| Crystal | Space group | Theory | Remark | Result |
|---|---|---|---|---|
| yttrium titanium tantalum oxide (YTiTaO₆) | Pna2₁ | DFT (r2SCAN) | - | unit-cell volume (Z = 4) 421.6 Å³; volume per atom 11.71 Å³ |
| TiIrCoAl | F-43m | DFT (PBEsol) | - | unit-cell volume (Z = 4) 210.7 Å³ |
| NbAl | P4/mmm | DFT (r2SCAN) | - | unit-cell volume (Z = 1) 33.40 Å³; volume per atom 16.70 Å³ |
| Mg₄SeTe₃ | Pm | DFT (PBEsol) | - | unit-cell volume 251.3 Å³; number of atoms in the cell 8; volume per atom 31.41 Å³ |
| K4Au8Ga | C2/m | DFT (r2SCAN) | - | unit-cell volume 1308 Å³; number of atoms in the cell 52 |
| Ag₄Tl₄S₆TeSe | P1 | DFT (PBEsol) | - | unit-cell volume 421.0 Å³; number of formula units Z 1 |
| Nb8Ru | I4/mmm | DFT (r2SCAN) | - | unit-cell volume 313.7 Å³; number of atoms in the cell 18 |
| NaCu₇O₄ | P2/m | MACE-MPA-0+D3(BJ) (machine-learned potential) | - | unit-cell volume 161.0 Å³; number of formula units Z 1 |
| WVO4 | Cmmm | DFT (PBE) | - | unit-cell volume (12 atoms) 130.3 Å³; volume per atom 10.86 Å³ |
| BaBeSi2Te6 | I4/mcm | r2SCAN+rVV10 | - | unit-cell volume (40 atoms) 1374 Å³; volume per atom 34.34 Å³ |
| CsK₂P | Fm-3m | WC | - | unit-cell volume 521.8 Å³; number of atoms in the cell 16 |
| Ni₂AgAl₄ | R-3m | EAM (force field) | - | unit-cell volume (hexagonal axes) 373.7 Å³; number of atoms in the cell 21 |
| GaAl₂BP₄ | Pm | DFT (PBE) | - | unit-cell volume (Z = 2) 294.0 Å³ |
| AgSiF6 | P-1 | DFT (r2SCAN) | - | unit-cell volume 96.24 Å³; number of formula units Z 1 |
| GdBi₃₁O₁₆Se₃₁S | P4mm | r2SCAN+rVV10 | - | unit-cell volume (Z = 1) 1901 Å³; volume per atom 23.76 Å³ |
| CsNi₂GeO₃(AsO₄) | R-3 | r2SCAN+U+rVV10 | - | unit-cell volume (hexagonal axes, 72 atoms) 961.2 Å³ |
| AgCuCdSnTe₄ | I-4 | DFT (PBEsol) | - | unit-cell volume (16 atoms) 496.8 Å³; volume per atom 31.05 Å³ |
| NiBe₃O | P-4m2 | DFT (PBEsol) | - | unit-cell volume (Z = 16) 627.2 Å³ |
| VIrSi | F-43m | DFT (r2SCAN) | - | unit-cell volume (Z = 4) 186.8 Å³ |
| Mn₃Pt₇ | C2/m | DFT (PBEsol) | - | unit-cell volume 289.5 Å³; number of atoms in the cell 20 |
| antiperovskite Mn3HgN | Pm-3m | DFT (PBEsol) | not the ground state | unit-cell volume 58.89 Å³; number of atoms in the cell 5 |
| Co₄Sn₅ | P4/mmm | DFT (r2SCAN) | - | unit-cell volume (Z = 1) 167.6 Å³ |
| lithium aluminum tetrafluoride (LiAlF₄) | C222₁ | DFT (r2SCAN) | - | unit-cell volume (Z = 4) 260.4 Å³ |
| CuMnTiO₄ | Imma | r2SCAN+U | - | unit-cell volume (Z = 4) 304.9 Å³ |